First-principles data

[DFT (r2SCAN)] Rh2CuB in Cmcm, no. 63: interband ε2 (0.5 eV) = 61, interband ε2 (0.75 eV) = 43, interband ε2 (1 eV) = 38, interband ε2 (1.25 eV) = 27, interband ε2 (1.5 eV) = 20, interband ε2 (2 eV) = 23
[DFT (r2SCAN)] YSnSi in Cmcm, no. 63: interband ε2 (0.5 eV) = 44, interband ε2 (0.75 eV) = 30, interband ε2 (1 eV) = 22, interband ε2 (1.25 eV) = 21, interband ε2 (1.5 eV) = 19, interband ε2 (2 eV) = 17
[r²SCAN+rVV10] FrPdPo in C2/m, no. 12: interband ε2 (0.5 eV) = 1.4, interband ε2 (0.75 eV) = 4.0, interband ε2 (1 eV) = 4.4, interband ε2 (1.25 eV) = 2.3, interband ε2 (1.5 eV) = 1.8, interband ε2 (2 eV) = 1.8
[DFT (r2SCAN)] TiW3B4 in Pmm2, no. 25: interband ε2 (3 eV) = 17, interband ε2 (5 eV) = 13
[DFT (r2SCAN)] SrAg2Ga2 in I4/mmm, no. 139: interband ε2 (0.5 eV) = 40, interband ε2 (0.75 eV) = 38, interband ε2 (1 eV) = 33, interband ε2 (1.25 eV) = 30, interband ε2 (1.5 eV) = 25, interband ε2 (2 eV) = 10
[DFT (r2SCAN)] MgGaSb in Pnma: interband ε2 (3 eV) = 26, interband ε2 (5 eV) = 5.0
[DFT (r2SCAN)] Ba2Ag3ZnGa4 in P-4m2, no. 115: interband ε2 (3 eV) = 6.0, interband ε2 (5 eV) = 4.8
[DFT (r2SCAN)] ScHfZnAl in P4mm, no. 99: interband ε2 (3 eV) = 14, interband ε2 (5 eV) = 6.1
[DFT (r2SCAN)] Ca2Cu5Au5 in Pmmm, no. 47: interband ε2 (3 eV) = 7.3, interband ε2 (5 eV) = 4.0
[DFT (r2SCAN)] LaAu5In in P4/nmm, no. 129: interband ε2 (3 eV) = 12, interband ε2 (5 eV) = 6.2
[DFT (r2SCAN)] Au8Ga2Ge in C2/m, no. 12: interband ε2 (3 eV) = 8.7, interband ε2 (5 eV) = 5.4
[DFT (r2SCAN)] Sr2Pt5Zn5 in Pmmm: interband ε2 (3 eV) = 7.3, interband ε2 (5 eV) = 4.4
[DFT (r2SCAN)] Au3GaAl2 in P21/m: interband ε2 (3 eV) = 17, interband ε2 (5 eV) = 4.7
[DFT (r2SCAN)] FePdGa2 in P4/mmm, no. 123: interband ε2 (3 eV) = 12, interband ε2 (5 eV) = 10
[DFT (r2SCAN)] Ca4PdAu2 in R-3m: interband ε2 (3 eV) = 5.5, interband ε2 (5 eV) = 4.6
[DFT (r2SCAN)] Mg5Au2Ga in Pbam: interband ε2 (0.5 eV) = 143, interband ε2 (0.75 eV) = 102, interband ε2 (1 eV) = 77, interband ε2 (1.25 eV) = 57, interband ε2 (1.5 eV) = 34, interband ε2 (2 eV) = 20
[DFT (r2SCAN)] MoMnFe4 in F-43m, no. 216: interband ε2 (3 eV) = 20, interband ε2 (5 eV) = 9.2
[DFT (r2SCAN)] CaIr2 in P63/mmc, no. 194: interband ε2 (3 eV) = 13, interband ε2 (5 eV) = 6.5
[DFT (r2SCAN)] BaSr2Al9 in R-3m, no. 166: interband ε2 (0.5 eV) = 100, interband ε2 (0.75 eV) = 81, interband ε2 (1 eV) = 50, interband ε2 (1.25 eV) = 40, interband ε2 (1.5 eV) = 32, interband ε2 (2 eV) = 25
[r²SCAN+rVV10] Y3SnTe2 in Immm: interband ε2 (3 eV) = 8.5, interband ε2 (5 eV) = 7.8
[DFT (r2SCAN)] Sr2MgPd4P3 in P-4m2, no. 115: interband ε2 (3 eV) = 7.0, interband ε2 (5 eV) = 5.3
[DFT (r2SCAN)] NiIr3Si2 in P-4m2: interband ε2 (0.5 eV) = 89, interband ε2 (0.75 eV) = 55, interband ε2 (1 eV) = 28, interband ε2 (1.25 eV) = 17, interband ε2 (1.5 eV) = 14, interband ε2 (2 eV) = 12
[DFT (r2SCAN)] CaAu3Ga2 in P63/mmc: interband ε2 (3 eV) = 8.9, interband ε2 (5 eV) = 5.2
[DFT (r2SCAN)] Zr8In2C3N3 in P-3m1, no. 164: interband ε2 (3 eV) = 11, interband ε2 (5 eV) = 8.2